Simulation summary

| formula | symmetry | case | theory | remark | result |
|---|---|---|---|---|---|
| defect chalcopyrite CdAl2Se4 | I-4 | holes | r²SCAN + spin-orbit coupling | - | thermopower at 600 K for a doping level of 1e+18 cm⁻³ 757 uV/K; thermopower at 600 K for a doping level of 1e+19 cm⁻³ 558 uV/K; thermopower at 600 K for a doping level of 1e+20 cm⁻³ 362 uV/K; thermopower at 600 K for a doping level of 1e+21 cm⁻³ 176 uV/K |
| zinc molybdate | #2 | positive charge carriers (holes) | r²SCAN + spin-orbit coupling | The holes are so heavy that they may hop rather than move in bands, which the calculation assumes | thermopower at 600 K for a doping level of 1e+18 cm⁻³ 780 uV/K; thermopower at 600 K for a doping level of 1e+19 cm⁻³ 582 uV/K; thermopower at 600 K for a doping level of 1e+20 cm⁻³ 384 uV/K; thermopower at 600 K for a doping level of 1e+21 cm⁻³ 185 uV/K |
| BaCa₂(AsO₄)₂ | #148 | positive charge carriers (holes) | HSE06 + spin-orbit coupling | The holes are so heavy that they may hop rather than move in bands, which the calculation assumes | thermopower at 600 K for a doping level of 1e+18 cm⁻³ 863 uV/K; thermopower at 600 K for a doping level of 1e+19 cm⁻³ 665 uV/K; thermopower at 600 K for a doping level of 1e+20 cm⁻³ 466 uV/K; thermopower at 600 K for a doping level of 1e+21 cm⁻³ 268 uV/K |
| GaGeAsS | #156 | n-type carriers | r²SCAN + spin-orbit coupling | The undoped crystal's own electrons and holes change the coefficient by 10 μV/K or more up to 10¹⁸ per cm³ at 900 K, and the second set's often at heavier doping and lower temperature too. Those values hang on the gap, and on giving electrons and holes the same relaxation time. r2SCAN usually makes a gap too narrow. HSE06 gives these bands a gap of 1.50 eV | thermopower at 600 K for a doping level of 1e+18 cm⁻³ -625 uV/K; thermopower at 600 K for a doping level of 1e+19 cm⁻³ -428 uV/K; thermopower at 600 K for a doping level of 1e+20 cm⁻³ -242 uV/K; thermopower at 600 K for a doping level of 1e+21 cm⁻³ -96 uV/K |
| As2P | C2/m | electrons | HSE06 + spin-orbit coupling | - | thermopower at 600 K for a doping level of 1e+18 cm⁻³ -593 uV/K; thermopower at 600 K for a doping level of 1e+19 cm⁻³ -397 uV/K; thermopower at 600 K for a doping level of 1e+20 cm⁻³ -216 uV/K; thermopower at 600 K for a doping level of 1e+21 cm⁻³ -79 uV/K |
| Ga₃VO₇ | #160 | positive charge carriers (holes) | HSE06 + spin-orbit coupling | - | thermopower at 600 K for a doping level of 1e+18 cm⁻³ 776 uV/K; thermopower at 600 K for a doping level of 1e+19 cm⁻³ 578 uV/K; thermopower at 600 K for a doping level of 1e+20 cm⁻³ 380 uV/K; thermopower at 600 K for a doping level of 1e+21 cm⁻³ 191 uV/K |
| AlV₃O₉ | #15 | n-type carriers | r²SCAN + spin-orbit coupling | The electrons are so heavy that they may hop rather than move in bands, which the calculation assumes | thermopower at 600 K for a doping level of 1e+18 cm⁻³ -756 uV/K; thermopower at 600 K for a doping level of 1e+19 cm⁻³ -557 uV/K; thermopower at 600 K for a doping level of 1e+20 cm⁻³ -359 uV/K; thermopower at 600 K for a doping level of 1e+21 cm⁻³ -164 uV/K |
| BaSnF6 | R-3 | electrons | HSE06 + spin-orbit coupling | - | thermopower at 600 K for a doping level of 1e+18 cm⁻³ -522 uV/K; thermopower at 600 K for a doping level of 1e+19 cm⁻³ -326 uV/K; thermopower at 600 K for a doping level of 1e+20 cm⁻³ -146 uV/K; thermopower at 600 K for a doping level of 1e+21 cm⁻³ -39 uV/K |
| BaAuSeF | #67 | positive charge carriers (holes) | r²SCAN + spin-orbit coupling | - | thermopower at 600 K for a doping level of 1e+18 cm⁻³ 533 uV/K; thermopower at 600 K for a doping level of 1e+19 cm⁻³ 335 uV/K; thermopower at 600 K for a doping level of 1e+20 cm⁻³ 144 uV/K; thermopower at 600 K for a doping level of 1e+21 cm⁻³ 71 uV/K |
| 3R-calcium digermanide | #166 | n-type carriers | r²SCAN + spin-orbit coupling | The undoped crystal's own electrons and holes change the coefficient by 10 μV/K or more up to 10²¹ per cm³ at 300 K, up to 10²¹ at 600 K and up to 10²¹ at 900 K, and the second set's often at heavier doping and lower temperature too. Those values hang on the overlap, and on giving electrons and holes the same relaxation time. r2SCAN can close a real gap | thermopower at 600 K for a doping level of 1e+18 cm⁻³ -41 uV/K; thermopower at 600 K for a doping level of 1e+19 cm⁻³ -41 uV/K; thermopower at 600 K for a doping level of 1e+20 cm⁻³ -43 uV/K; thermopower at 600 K for a doping level of 1e+21 cm⁻³ -47 uV/K |
| Al11O15N | P1 | electrons | HSE06 + spin-orbit coupling | - | thermopower at 600 K for a doping level of 1e+18 cm⁻³ -462 uV/K; thermopower at 600 K for a doping level of 1e+19 cm⁻³ -267 uV/K; thermopower at 600 K for a doping level of 1e+20 cm⁻³ -102 uV/K |
| Cd4Al6O12S | I-43m | electrons | HSE06 + spin-orbit coupling | - | thermopower at 600 K for a doping level of 1e+18 cm⁻³ -467 uV/K; thermopower at 600 K for a doping level of 1e+19 cm⁻³ -272 uV/K; thermopower at 600 K for a doping level of 1e+20 cm⁻³ -106 uV/K |
| In2Ge2O7 | Fd-3m | holes | r²SCAN + spin-orbit coupling | - | thermopower at 600 K for a doping level of 1e+18 cm⁻³ 847 uV/K; thermopower at 600 K for a doping level of 1e+19 cm⁻³ 649 uV/K; thermopower at 600 K for a doping level of 1e+20 cm⁻³ 450 uV/K; thermopower at 600 K for a doping level of 1e+21 cm⁻³ 251 uV/K |
| Ag2SO4 | I-42m | holes | HSE06 + spin-orbit coupling | - | thermopower at 600 K for a doping level of 1e+18 cm⁻³ 595 uV/K; thermopower at 600 K for a doping level of 1e+19 cm⁻³ 397 uV/K; thermopower at 600 K for a doping level of 1e+20 cm⁻³ 208 uV/K; thermopower at 600 K for a doping level of 1e+21 cm⁻³ 69 uV/K |
| CTAS (CTAS) | - | positive charge carriers (holes) | r²SCAN + spin-orbit coupling | The holes are so heavy that they may hop rather than move in bands, which the calculation assumes | thermopower at 600 K for a doping level of 1e+18 cm⁻³ 816 uV/K; thermopower at 600 K for a doping level of 1e+19 cm⁻³ 618 uV/K; thermopower at 600 K for a doping level of 1e+20 cm⁻³ 420 uV/K; thermopower at 600 K for a doping level of 1e+21 cm⁻³ 222 uV/K |
| ordered Hg₀.₅Cd₀.₅Se | #8 | n-type carriers | r²SCAN + spin-orbit coupling | The undoped crystal's own electrons and holes change the coefficient by 10 μV/K or more up to 10¹⁸ per cm³ at 600 K and up to 10¹⁹ at 900 K, and the second set's often at heavier doping and lower temperature too. Those values hang on the gap, and on giving electrons and holes the same relaxation time. r2SCAN usually makes a gap too narrow. HSE06 gives these bands a gap of 0.54 eV | thermopower at 600 K for a doping level of 1e+18 cm⁻³ -107 uV/K; thermopower at 600 K for a doping level of 1e+19 cm⁻³ -79 uV/K |
| HfCu₂P₂ | #164 | positive charge carriers (holes) | r²SCAN + spin-orbit coupling | The undoped crystal's own electrons and holes change the coefficient by 10 μV/K or more up to 10²¹ per cm³ at 300 K, up to 10²¹ at 600 K and up to 10²¹ at 900 K, and the second set's often at heavier doping and lower temperature too. Those values, of which some even have their sign reversed, hang on the overlap, and on giving electrons and holes the same relaxation time. r2SCAN can close a real gap | thermopower at 600 K for a doping level of 1e+18 cm⁻³ -4 uV/K; thermopower at 600 K for a doping level of 1e+19 cm⁻³ -4 uV/K; thermopower at 600 K for a doping level of 1e+20 cm⁻³ -3 uV/K; thermopower at 600 K for a doping level of 1e+21 cm⁻³ 9 uV/K |
| ScPtBi | #216 | n-type carriers | r²SCAN + spin-orbit coupling | The undoped crystal's own electrons and holes change the coefficient by 10 μV/K or more up to 10¹⁹ per cm³ at 300 K, up to 10²⁰ at 600 K and up to 10²⁰ at 900 K, and the second set's often at heavier doping and lower temperature too. Those values hang on the gap, and on giving electrons and holes the same relaxation time. HSE06 gives these bands no gap | thermopower at 600 K for a doping level of 1e+18 cm⁻³ -3 uV/K; thermopower at 600 K for a doping level of 1e+19 cm⁻³ -39 uV/K; thermopower at 600 K for a doping level of 1e+20 cm⁻³ -123 uV/K; thermopower at 600 K for a doping level of 1e+21 cm⁻³ -92 uV/K |
| Al₃O₃N | #62 | positive charge carriers (holes) | r²SCAN + spin-orbit coupling | - | thermopower at 600 K for a doping level of 1e+18 cm⁻³ 720 uV/K; thermopower at 600 K for a doping level of 1e+19 cm⁻³ 522 uV/K; thermopower at 600 K for a doping level of 1e+20 cm⁻³ 326 uV/K; thermopower at 600 K for a doping level of 1e+21 cm⁻³ 145 uV/K |
| zinc monoarsenide | #61 | n-type carriers | r²SCAN + spin-orbit coupling | The undoped crystal's own electrons and holes change the coefficient by 10 μV/K or more up to 10¹⁸ per cm³ at 600 K and up to 10¹⁹ at 900 K, and the second set's often at heavier doping and lower temperature too. Those values hang on the gap, and on giving electrons and holes the same relaxation time. r2SCAN usually makes a gap too narrow. HSE06 gives these bands a gap of 0.90 eV | thermopower at 600 K for a doping level of 1e+18 cm⁻³ -547 uV/K; thermopower at 600 K for a doping level of 1e+19 cm⁻³ -363 uV/K; thermopower at 600 K for a doping level of 1e+20 cm⁻³ -180 uV/K; thermopower at 600 K for a doping level of 1e+21 cm⁻³ -63 uV/K |
| LiSr₃TaO₆ | #167 | positive charge carriers (holes) | r²SCAN + spin-orbit coupling | - | thermopower at 600 K for a doping level of 1e+18 cm⁻³ 807 uV/K; thermopower at 600 K for a doping level of 1e+19 cm⁻³ 608 uV/K; thermopower at 600 K for a doping level of 1e+20 cm⁻³ 410 uV/K; thermopower at 600 K for a doping level of 1e+21 cm⁻³ 216 uV/K |
| Ba₅Sb₄ | #64 | n-type carriers | r²SCAN + spin-orbit coupling | The undoped crystal's own electrons and holes change the coefficient by 10 μV/K or more up to 10¹⁹ per cm³ at 600 K and up to 10²⁰ at 900 K, and the second set's often at heavier doping and lower temperature too. Those values, of which some even have their sign reversed, hang on the gap, and on giving electrons and holes the same relaxation time. r2SCAN usually makes a gap too narrow. HSE06 gives these bands a gap of 0.69 eV | thermopower at 600 K for a doping level of 1e+18 cm⁻³ 82 uV/K; thermopower at 600 K for a doping level of 1e+19 cm⁻³ -351 uV/K; thermopower at 600 K for a doping level of 1e+20 cm⁻³ -362 uV/K; thermopower at 600 K for a doping level of 1e+21 cm⁻³ -161 uV/K |
| AgAsSe₃F₆ | #12 | n-type carriers | r²SCAN + spin-orbit coupling | - | thermopower at 600 K for a doping level of 1e+18 cm⁻³ -674 uV/K; thermopower at 600 K for a doping level of 1e+19 cm⁻³ -475 uV/K; thermopower at 600 K for a doping level of 1e+20 cm⁻³ -280 uV/K; thermopower at 600 K for a doping level of 1e+21 cm⁻³ -102 uV/K |
| ordered MgSnAs₁.₅P₀.₅ | #5 | n-type carriers | HSE06 + spin-orbit coupling | - | thermopower at 600 K for a doping level of 1e+18 cm⁻³ -313 uV/K; thermopower at 600 K for a doping level of 1e+19 cm⁻³ -140 uV/K; thermopower at 600 K for a doping level of 1e+20 cm⁻³ -81 uV/K |
| Ga₃O₃(PO₄) | #160 | positive charge carriers (holes) | r²SCAN + spin-orbit coupling | - | thermopower at 600 K for a doping level of 1e+18 cm⁻³ 837 uV/K; thermopower at 600 K for a doping level of 1e+19 cm⁻³ 638 uV/K; thermopower at 600 K for a doping level of 1e+20 cm⁻³ 440 uV/K; thermopower at 600 K for a doping level of 1e+21 cm⁻³ 244 uV/K |
| clinopyroxene magnesium metagermanate | - | n-type carriers | r²SCAN + spin-orbit coupling | - | thermopower at 600 K for a doping level of 1e+18 cm⁻³ -460 uV/K; thermopower at 600 K for a doping level of 1e+19 cm⁻³ -266 uV/K; thermopower at 600 K for a doping level of 1e+20 cm⁻³ -102 uV/K |
| Nb₃S₅ | #1 | n-type carriers | HSE06 + spin-orbit coupling | - | thermopower at 600 K for a doping level of 1e+18 cm⁻³ 50 uV/K; thermopower at 600 K for a doping level of 1e+19 cm⁻³ 48 uV/K; thermopower at 600 K for a doping level of 1e+20 cm⁻³ 30 uV/K; thermopower at 600 K for a doping level of 1e+21 cm⁻³ -38 uV/K |
| CaSnS₂ | #11 | n-type carriers | r²SCAN + spin-orbit coupling | The undoped crystal's own electrons and holes change the coefficient by 10 μV/K or more up to 10¹⁸ per cm³ at 900 K, and the second set's often at heavier doping and lower temperature too. Those values hang on the gap, and on giving electrons and holes the same relaxation time. r2SCAN usually makes a gap too narrow. HSE06 gives these bands a gap of 0.81 eV | thermopower at 600 K for a doping level of 1e+18 cm⁻³ -414 uV/K; thermopower at 600 K for a doping level of 1e+19 cm⁻³ -229 uV/K; thermopower at 600 K for a doping level of 1e+20 cm⁻³ -91 uV/K |
| WAl₅ | #182 | n-type carriers | HSE06 + spin-orbit coupling | - | thermopower at 600 K for a doping level of 1e+18 cm⁻³ 0 uV/K; thermopower at 600 K for a doping level of 1e+20 cm⁻³ -1 uV/K; thermopower at 600 K for a doping level of 1e+21 cm⁻³ -3 uV/K |
| Pb4SeBr6 | Imm2 | electrons | HSE06 + spin-orbit coupling | - | thermopower at 600 K for a doping level of 1e+18 cm⁻³ -563 uV/K; thermopower at 600 K for a doping level of 1e+19 cm⁻³ -367 uV/K; thermopower at 600 K for a doping level of 1e+20 cm⁻³ -189 uV/K; thermopower at 600 K for a doping level of 1e+21 cm⁻³ -52 uV/K |
| ordered Hg₀.₂₅Cd₀.₇₅S | #215 | positive charge carriers (holes) | HSE06 + spin-orbit coupling | - | thermopower at 600 K for a doping level of 1e+18 cm⁻³ 676 uV/K; thermopower at 600 K for a doping level of 1e+19 cm⁻³ 478 uV/K; thermopower at 600 K for a doping level of 1e+20 cm⁻³ 283 uV/K; thermopower at 600 K for a doping level of 1e+21 cm⁻³ 113 uV/K |
| silver indium diselenide | #166 | n-type carriers | r²SCAN + spin-orbit coupling | The undoped crystal's own electrons and holes change the coefficient by 10 μV/K or more up to 10²⁰ per cm³ at 300 K, up to 10²⁰ at 600 K and up to 10²⁰ at 900 K, and the second set's often at heavier doping and lower temperature too. Those values, of which some even have their sign reversed, hang on the overlap, and on giving electrons and holes the same relaxation time. r2SCAN can close a real gap. HSE06 gives these bands a gap of 0.15 eV | thermopower at 600 K for a doping level of 1e+18 cm⁻³ 37 uV/K; thermopower at 600 K for a doping level of 1e+19 cm⁻³ 35 uV/K; thermopower at 600 K for a doping level of 1e+20 cm⁻³ 16 uV/K; thermopower at 600 K for a doping level of 1e+21 cm⁻³ -40 uV/K |